First-principles data

monoclinic AuPClF<sub>3</sub> [P2<sub>1</sub>/m, #11] by r2SCAN+D4 → cell volume (Z = 2) 222.2 Å³
trigonal W<sub>2</sub>RuNi<sub>2</sub>Si<sub>4</sub> [P3m1, #156] by r2SCAN+rVV10 → cell volume (9 atoms) 131.5 Å³
orthorhombic HfSn<sub>3</sub>O<sub>8</sub> [Cmmm, #65] by PET-MAD-S 1.6+D3(BJ) (machine-learned potential) → cell volume 291.0 Å³, number of formula units Z 2, volume per atom 12.13 Å³
orthorhombic ordered WTiSi<sub>1.5</sub>Ge<sub>0.5</sub> [Pmm2, #25] by revPBE → cell volume (8 atoms) 122.3 Å³
monoclinic Na<sub>2</sub>ZnGeO<sub>4</sub> [Pc, #7] by DFT-HSE06 → cell volume (Z = 2) 214.2 Å³
CrSeF [I41md] by DFT-PBE → cell volume (Z = 8) 455.0 Å³
Ti4N2PAs [P-6m2] by DFT-HSE06 → cell volume 97.93 Å³, number of formula units Z 1
Ba2PdAu6Si [R-3m] by DFT-r2SCAN → cell volume (hexagonal axes) 723.3 Å³, number of formula units Z 3, volume per atom 24.11 Å³
hexagonal MnAl<sub>6</sub>Pb<sub>2</sub> [P-62m, #189] by DFT-HSE06 (remark: doubtful) → cell volume (9 atoms) 182.5 Å³
AlZn3 [R-3m] by r2SCAN+D3(BJ) → cell volume (hexagonal axes) 174.3 Å³, number of formula units Z 3
monoclinic In<sub>4</sub>Ga<sub>2</sub>Se<sub>3</sub>S<sub>3</sub> [Cm, #8] by PET-OMat-S+D3(BJ) (machine-learned potential) → cell volume 586.0 Å³, number of atoms in the cell 24, volume per atom 24.42 Å³
monoclinic CuSbS<sub>2</sub>O<sub>8</sub> [Pm, #6] by DFT-PBEsol → cell volume 155.4 Å³, number of formula units Z 1, volume per atom 12.95 Å³
orthorhombic Rh<sub>2</sub>Cu<sub>3</sub>Pt<sub>3</sub> [C222, #21] by DFT-r2SCAN → cell volume (16 atoms) 218.1 Å³
tetragonal CdNbPt<sub>2</sub> [P4/mmm, #123] by SevenNet-0 (machine-learned potential) → cell volume (4 atoms) 69.83 Å³
monoclinic Sc<sub>4</sub>CBr<sub>5</sub> [C2/m, #12] by r2SCAN+rVV10 → cell volume (Z = 2) 443.4 Å³
cubic Na<sub>16</sub>In<sub>4</sub>SiTe<sub>12</sub> [I23, #197] by DFT-HSE06 → cell volume (Z = 2) 2004 Å³